Calculated properties

r²SCAN+U+rVV10 predicts that NaCa<sub>2</sub>MnBr<sub>8</sub> (No. 10) has an effective mass of electrons along the crystallographic b axis of 13 mₑ and an effective electron mass at 2° to the a* axis of 33 mₑ. r2SCAN gives Li<sub>7</sub>OsO<sub>6</sub> (No. 1) an effective mass of electrons at an angle of 3° to the crystallographic c axis of 3.0 mₑ and an electron effective mass m<sub>e</sub>* (2° off the b-axis) of 6.1 mₑ. r2SCAN predicts that NaPdSnO<sub>4</sub> (No. 74) has an electron effective mass along [100] of 1.2 mₑ, an electron effective mass along the c axis of 1.3 mₑ and an effective mass of electrons along the crystallographic b axis of 1.6 mₑ. r²SCAN+rVV10 gives Mg2ICl3 (P-3m1) a m<sub>e</sub>* in the ab plane of 0.36 mₑ and an electron effective mass along the c axis of 0.40 mₑ. r²SCAN+U predicts that NaIn2WF8 (C2/m) has an effective mass of electrons at an angle of 12° to the crystallographic c axis of 0.31 mₑ, an effective electron mass at 12° to the a* axis of 2.7 mₑ and an effective mass of electrons along the crystallographic b axis of 12 mₑ. r²SCAN+rVV10 predicts that C<sub>8</sub>H<sub>16</sub> (No. 14) has a conduction-band effective mass normal to the (001) plane of 1.0 mₑ, an effective mass of electrons along the crystallographic b axis of 1.5 mₑ and an electron effective mass along [100] of 2.0 mₑ. r²SCAN+rVV10 gives Al<sub>2</sub>Si<sub>4</sub>O<sub>10</sub>(O<sub>2</sub>) (No. 2) an electron effective mass m<sub>e</sub>* (28° off the b-axis) of 7.7 mₑ, an effective mass of electrons at an angle of 45° to the crystallographic c axis of 10 mₑ and an electron effective mass along a direction 38° from the reciprocal axis c* of 20 mₑ. r²SCAN+rVV10 gives Cs<sub>2</sub>KScSb<sub>2</sub> (No. 72) an electron effective mass along the c axis of 2.6 mₑ, an effective mass of electrons along the crystallographic b axis of 4.5 mₑ and an electron effective mass along [100] of 8.9 mₑ.